Computed values

CaMg5Se6 [C2/m] by DFT-r2SCAN => cell length a 6.804 angstrom, unit-cell edge length b 11.79 angstrom, lattice parameter c 6.800 angstrom
soddyite (U2SiO8·2H2O), hole transport by r²SCAN + spin-orbit coupling => S at carrier concentration 1e+18 cm⁻³ and T = 300 K 577 μV/K, S at carrier concentration 1e+19 cm⁻³ and T = 300 K 380 μV/K, S at carrier concentration 1e+20 cm⁻³ and T = 300 K 192 μV/K, S at carrier concentration 1e+21 cm⁻³ and T = 300 K 60 μV/K
Ag3MnCl7 [Cm] by DFT-r2SCAN => Curie temperature TC 105 K, mean-field ordering temperature 140 K, TCW 140 K, spin-wave bandwidth 45 meV
LaSnF7 [P21/c] by DFT-r2SCAN => single-crystal elastic constant C11 79.3 GPa, single-crystal elastic constant C12 21.3 GPa, single-crystal elastic constant C13 34.7 GPa, single-crystal elastic constant C22 44.5 GPa, single-crystal elastic constant C23 30.2 GPa, single-crystal elastic constant C33 74.2 GPa
Pd2AuBi2 [P4/mbm, no. 127] by DFT-r2SCAN => average net Bader charge per Pd atom -0.35 e, average net Bader charge per Au atom -0.38 e, average net Bader charge per Bi atom 0.54 e
La(SeO4)Cl [C2/m, no. 12] by r²SCAN + spin-orbit coupling => spin splitting ΔEVB 0.00 meV, spin-splitting parameter α of the valence band 0.00 eV Å, magnitude of the conduction-band spin splitting 0.00 meV, CB spin-splitting coefficient α 0.00 eV Å
SrGe4O9 [C2, no. 5] by MACE-MPA-0 (machine-learned potential) => bulk modulus B 116 GPa
ordered Mg0.75Hg0.25Se [P-43m, no. 215], interstitial selenium (Se(i)) by r²SCAN+rVV10 with HSE06 band edges => ZPL of the conduction-band-to-defect transition (initial charge state +1) 1.80 eV, relaxation energy for electron capture in charge state +1 0.31 eV, mean phonon energy of the q → q − 1 electron-capture transition with q = +1 27 meV, Huang–Rhys factor S (lower bound, electron capture, q = +1) 11.5, classical barrier height Eb for radiationless electron capture at defect charge +1 1.76 eV, free-to-bound emission peak (radiative electron capture, initial q = +1) 1.49 eV
Y5SeS5 [C2/m, no. 12] by DFT-r2SCAN => partial DOS of Y 4d states at EF per eV and Y atom 0.56, partial DOS of Se 4p states at EF per eV and Se atom 0.064, partial DOS of S 3p states at EF per eV and S atom 0.054
La2NiSnO6 [P4/mmm, no. 123], at 3 GPa by MACE-MPA-0 (machine-learned potential) => volume 12.8 A^3/atom
LaSc2N [R-3m, no. 166], on the lattice of YSc2N by DFT-r2SCAN => ρλ figure of merit for basal-plane transport 8.979 10⁻¹⁶ Ω m², ρ × λ parallel to the c axis 14.66 10⁻¹⁶ Ω m²
Bi6Zn3Fe4O24 [P-1, no. 2] by r²SCAN+U => computed Eg^dir 0.30 eV, computed Eg^SOC 0.26 eV
hafnium tin carbide MAX phase [P6_3/mmc, no. 194] by DFT-r2SCAN => product of resistivity and electron mean free path along the least favourable axis 22.5 ×10⁻¹⁶ Ω m²
ordered Cd0.8Zn0.2S [R3m, no. 160], (11-20) surface, terminated by Cd4ZnS5 over Cd4ZnS5 by DFT-r2SCAN => directionally averaged tensile surface stress 0.2 N/m
YZr2Cu [Immm, no. 71] by DFT-r2SCAN => ε″ (interband, 0.5 eV) 42, ε″ (interband, 0.75 eV) 36, ε″ (interband, 1 eV) 31, ε″ (interband, 1.25 eV) 33, ε″ (interband, 1.5 eV) 30, ε″ (interband, 2 eV) 19
wurtz-stannite Ag2CdSiS4, neutral silver vacancy (V(Ag)), Ag-rich by DFT-r2SCAN => E_form 0.82 eV
chlorobenzoic acid (C7H5O2Cl) [P-1, no. 2] by r²SCAN+rVV10 => distance to the convex hull 208 meV atom⁻¹, atomisation energy per atom 5.18 eV atom⁻¹, crystal density 1.67 g/cc
In2AlP3 [I-4m2], Ni on Al's site by r²SCAN, against HSE06's band edges => acceptor CTL w.r.t. VBM 0.67 eV, depth of the defect's deepest level from the nearer band edge 0.67 eV
Zr2Ni6Rh [C2/m] by DFT-r2SCAN => volume 13.2 A^3/atom
Lu3ScO6 [R-3, no. 148], interstitial lutetium (Lu(i)) by DFT-HSE06 => (+3/+2) level relative to the valence band maximum 3.85 eV, (+3/+2) level's depth below the conduction band minimum 2.10 eV, (+2/+1) level relative to the valence band maximum 4.30 eV, (+2/+1) level's depth below the conduction band minimum 1.65 eV, (+1/0) level relative to the valence band maximum 5.54 eV, (+1/0) level's depth below the conduction band minimum 0.42 eV
Zr2FeAu [P4/mmm, no. 123] by DFT-r2SCAN => formation enthalpy -0.32 eV atom⁻¹
Pb5(PO4)3Br [P63/m] by DFT-r2SCAN => electron band mass 0.63 m_0
WTa2S5Te [P3m1, no. 156] by HSEsol => computed band-gap energy 0.00 eV
AgTiF5 [Immm, no. 71] by DFT-r2SCAN => distance to the convex hull 5 meV atom⁻¹, atomisation energy per atom 4.67 eV atom⁻¹, crystal density 3.77 g/cc